Computed values

* W2SBr2 [#63]: r2SCAN+rVV10 unit cell volume 1390 Å³, number of atoms in the cell 60
* trigonal barium disilicide: PET-MAD-S 1.6 (machine-learned potential) unit cell volume 76.09 Å³, number of atoms in the cell 3, volume per atom 25.36 Å³
* NiAg2O4 [#88]: PET-OMAD-S (machine-learned potential) unit cell volume 318.1 Å³, number of formula units Z 4
* Mo3CP [Cmcm]: HSE06 hybrid DFT unit cell volume 250.1 Å³, number of atoms in the cell 20, volume per atom 12.50 Å³
* Ti2Ni7 [#69]: EAM (force field) unit cell volume (Z = 4) 444.5 Å³, volume per atom 12.35 Å³
* MgPbSn4S6 [#10]: r2SCAN meta-GGA unit cell volume 288.6 Å³, number of formula units Z 1, volume per atom 24.05 Å³
* Mg5ZnGa4 [#123]: r2SCAN meta-GGA unit cell volume 183.7 Å³, number of formula units Z 1
* Ca2ZnN2 [#139]: DFT (PBEsol) unit cell volume (Z = 2) 157.0 Å³
* Pt6HgSn [#166]: DFT (PBEsol) unit cell volume (hexagonal axes, 24 atoms) 390.7 Å³, volume per atom 16.28 Å³
* MgZnSnGeO6 [#146]: rigid-ion Morse (force field) unit cell volume (hexagonal axes) 316.7 Å³, number of formula units Z 3
* C8H4CaO4 [#14]: r2SCAN+rVV10 unit cell volume (Z = 4) 792.9 Å³
* NaCmTe2 [#166]: r2SCAN+rVV10 unit cell volume (hexagonal axes) 385.6 Å³, number of atoms in the cell 12
* Pt6InGe [#121]: r2SCAN meta-GGA unit cell volume (Z = 2) 252.6 Å³, volume per atom 15.79 Å³
* C8H4Cr2Te8P2 [#64]: r2SCAN+rVV10 unit cell volume (96 atoms) 1999 Å³
* WGa9 [#12]: r2SCAN meta-GGA unit cell volume (Z = 16) 3091 Å³
* TaWSi2 [#166]: DFT (PBE) unit cell volume (hexagonal axes, Z = 3) 197.5 Å³, volume per atom 16.46 Å³
* V3Co2Ir [#12]: OFR2 unit cell volume (12 atoms) 145.2 Å³
* Sn3Si5 [P-43m]: DFT (PBEsol) unit cell volume 200.1 Å³, number of formula units Z 1, volume per atom 25.01 Å³
* alpha-molybdenum diboride [#191]: DFT (PBE) unit cell volume (3 atoms) 26.45 Å³
* SiGe7 [#215]: DFT (PBEsol) unit cell volume 180.5 Å³, number of atoms in the cell 8
* LiCuIn2Te3Se [Cm]: HSE06 hybrid DFT unit cell volume 480.0 Å³, number of atoms in the cell 16
* Ca5InAl5 [#187]: r2SCAN meta-GGA unit cell volume (11 atoms) 280.1 Å³
* Sn3Si [#115]: r2SCAN meta-GGA unit cell volume 124.4 Å³, number of formula units Z 1
* Hg2TaOF5 [#1]: r2SCAN+D4 unit cell volume (9 atoms) 153.4 Å³
* Fe7Co9 [#139]: r2SCAN meta-GGA unit cell volume 353.4 Å³, number of formula units Z 2
* Cs4Pd(PO4)2 [#2]: HSE06 hybrid DFT unit cell volume (Z = 1) 328.2 Å³
* Ti2Ni4CdGa [#123]: HSE06 hybrid DFT unit cell volume 105.8 Å³, number of formula units Z 1
* Au3BrI2 [#44]: DFT-LDA unit cell volume (12 atoms) 357.3 Å³
* monoclinic indium monoselenide: rev-vdW-DF2 unit cell volume 213.7 Å³, number of formula units Z 4
* Rb3PuF6 [#5]: r2SCAN meta-GGA unit cell volume (20 atoms) 438.6 Å³, volume per atom 21.93 Å³
* Sr3Al2In4 [#12]: HSE06 hybrid DFT unit cell volume (Z = 2) 526.0 Å³, volume per atom 29.22 Å³
* CaAgIn10 [P6/mmm]: DFT (PBE) unit cell volume (12 atoms) 355.6 Å³